Formula; Symmetry; System; Theory; Remark; Result
rutile TiO2; P42/mnm; Nb on Ti's site; r²SCAN with HSE06 band edges; further charges may be stable; "ZPL energy for hole capture by the 0 charge state 3.18 eV; Franck-Condon shift dFC for capture of a hole by a center of charge 0 0.72 eV; mean phonon energy ħω for hole capture at q = 0 78 meV; lower bound to the Huang-Rhys S factor for hole capture at a centre in charge state 0 9.3; classical barrier height Eb for nonradiative h⁺ capture at q = 0 2.10 eV; peak emission energy Eem for hole capture at charge 0 (if radiative) 2.46 eV"
tetragonal Ga2GeTe; #122; Te_Ga; r²SCAN+rVV10 with HSE06 band edges; -; "zero-phonon energy for electron capture at a centre of charge 0 0.58 eV; dFC (electron capture, initial charge state 0) 0.16 eV; mean energy of the phonons coupled to electron capture by a center of charge 0 16 meV; classical energy barrier to non-radiative electron capture by the defect in charge state 0 0.27 eV; vertical emission energy for radiative electron capture by the 0 state 0.42 eV; emission FWHM at 300 K for electron capture in charge state 0 0.22 eV"
rhombohedral CdHgO2; #166; N_O; r²SCAN with HSE06 band edges; -; "ZPL energy for hole capture by the -1 charge state 1.65 eV; Franck-Condon shift dFC for capture of a hole by a center of charge -1 0.32 eV; mean phonon energy ħω for hole capture at q = -1 38 meV; peak emission energy Eem for hole capture at charge -1 (if radiative) 1.33 eV"
Sr9Cu2Zn4O14; C2/m; Zn vacancy, site 4i at 0.39 0 0.8; r²SCAN with HSE06 band edges; further charges may be stable; "zero-phonon energy for electron capture at a centre of charge -1 2.73 eV; dFC (electron capture, initial charge state -1) 0.83 eV; mean energy of the phonons coupled to electron capture by a center of charge -1 39 meV; lower bound on the Huang–Rhys factor S for electron capture in charge state -1 21.1; classical energy barrier to non-radiative electron capture by the defect in charge state -1 1.10 eV; vertical emission energy for radiative electron capture by the -1 state 1.90 eV"
cubic Y2O3; #206; C_Y, Wyckoff position 24d at (0.28, 0, 0.25); HSE06; -; "ZPL energy for hole capture by the -2 charge state 5.18 eV; Franck-Condon shift dFC for capture of a hole by a center of charge -2 1.46 eV; mean phonon energy ħω for hole capture at q = -2 97 meV; lower bound to the Huang-Rhys S factor for hole capture at a centre in charge state -2 15.1; classical barrier height Eb for nonradiative h⁺ capture at q = -2 2.37 eV; peak emission energy Eem for hole capture at charge -2 (if radiative) 3.72 eV"
tetragonal Ga2GeSe; #122; Pr_Ga; r²SCAN with HSE06 band edges; -; "zero-phonon energy for electron capture at a centre of charge +1 0.86 eV; dFC (electron capture, initial charge state +1) 0.30 eV; mean energy of the phonons coupled to electron capture by a center of charge +1 17 meV; lower bound on the Huang–Rhys factor S for electron capture in charge state +1 17.6; classical energy barrier to non-radiative electron capture by the defect in charge state +1 0.25 eV; vertical emission energy for radiative electron capture by the +1 state 0.55 eV"
orthorhombic Pd3Nb2Se8; #55; V_Nb; r²SCAN with HSE06 band edges; -; "ZPL energy for hole capture by the 0 charge state 0.52 eV; Franck-Condon shift dFC for capture of a hole by a center of charge 0 0.13 eV; mean phonon energy ħω for hole capture at q = 0 16 meV; lower bound to the Huang-Rhys S factor for hole capture at a centre in charge state 0 7.8; classical barrier height Eb for nonradiative h⁺ capture at q = 0 0.30 eV; peak emission energy Eem for hole capture at charge 0 (if radiative) 0.39 eV"
Y2(CN2)3; R-3c; O on N's site; r²SCAN with HSE06 band edges; -; "ZPL energy for hole capture by the -1 charge state 2.98 eV; classical barrier height Eb for nonradiative h⁺ capture at q = -1 0.04 eV"